DFT results

crystal & space group & theory & result \\
\hline
Au & Fm-3m & AM05 & cell volume V (4 atoms) 67.72 Å³; volume per atom 16.93 Å³ \\
orthorhombic PbSiGe$_{2}$ & No. 25 & MACE-MPA-0 (machine-learned potential) & cell volume V (Z = 2) 211.7 Å³ \\
tetragonal ThNCl & No. 129 & r²SCAN & cell volume V (6 atoms) 117.2 Å³ \\
orthorhombic Y$_{5}$ScRh$_{6}$ & No. 65 & r²SCAN & cell volume V 464.9 Å³; number of atoms in the cell 24 \\
tetragonal Tl$_{2}$At$_{3}$ & No. 141 & GGA-PBEsol & cell volume V (20 atoms) 788.5 Å³; volume per atom 39.42 Å³ \\
orthorhombic Cr$_{2}$Rh$_{3}$ & No. 63 & r²SCAN & cell volume V (Z = 4) 270.8 Å³ \\
hexagonal ordered Li$_{3}$As$_{0.5}$P$_{0.5}$ & No. 187 & HSE & cell volume V 120.6 Å³; number of atoms in the cell 8 \\
NiAs-type NbS & No. 194 & DFT-LDA & cell volume V 59.22 Å³; number of formula units Z 2; volume per atom 14.80 Å³ \\
hexagonal Mg$_{3}$Y$_{3}$Rh$_{2}$Zn & No. 189 & r²SCAN & cell volume V (Z = 1) 190.1 Å³ \\
rhombohedral BiAu$_{3}$S$_{3}$ & No. 167 & r2SCAN+D4 & cell volume V (hexagonal axes) 1005 Å³; number of atoms in the cell 42 \\
triclinic In$_{3}$WO$_{6}$ & No. 2 & r2SCAN+rVV10 & cell volume V 281.6 Å³; number of atoms in the cell 20; volume per atom 14.08 Å³ \\
orthorhombic AuAgO$_{2}$ & No. 53 & r²SCAN & cell volume V 117.3 Å³; number of atoms in the cell 8 \\
TiSiO4 & F-43m & r²SCAN & cell volume V (Z = 4) 492.5 Å³ \\
monoclinic CaYScTe$_{2}$Se$_{2}$ & No. 10 & GGA-PBEsol & cell volume V 199.6 Å³; number of formula units Z 1 \\
CsCl-type CdO & - & revTPSS & cell volume V 24.33 Å³; number of atoms in the cell 2; volume per atom 12.17 Å³ \\
Li2CuRuF8 & Cmmm & r²SCAN & cell volume V (Z = 2) 265.0 Å³; volume per atom 11.04 Å³ \\